HSE06 run on MgO in Fm-3m, Pd migration by the interstitial mechanism, rock-salt, charge 0 finished: migration barrier in all three dimensions = 0.34 eV
r2SCAN run on zinc-blende CdTe in F-43m, cubic, In_i migration, 3+ charge state (remark: In r2SCAN a form with the displaced host atom further from the guest, or the host further rearranged, lies up to 0.6 eV below the lowest compact form) finished: migration barrier in all three dimensions = 0.87 eV
RPA+ on r²SCAN's orbitals run on hexagonal La2O3, Si_i migration, neutral charge state (remark: this method missed its lab check) finished: hopping barrier within the (0 0 1) plane = 1.07 eV
r2SCAN run on bcc Mo in Im-3m, cubic, V_Mo-mediated Re_Mo diffusion finished: migration barrier in all three dimensions = 1.75 eV, highest saddle-point energy for solute jumps = 1.75 eV, diffusion activation energy = 4.62 eV, formation energy ΔE_f per vacancy = 3.07 eV, binding energy between a solute atom and a vacancy (positive if favourable) = 0.20 eV; vs measured: Mo (Im-3m): activation energy of diffusion 94.7 kcal/mol (for Re)